Computed values

r²SCAN run on AlCoSc (1 0 0) surface in Amm2 finished: r²SCAN adsorption energy E_ads of molecularly adsorbed NH₃ = -0.95 eV
r²SCAN run on Ca₆OZn₂ (1 0 4̄) surface in P2₁/c finished: r²SCAN adsorption energy E_ads of molecularly adsorbed NH₃ = -0.91 eV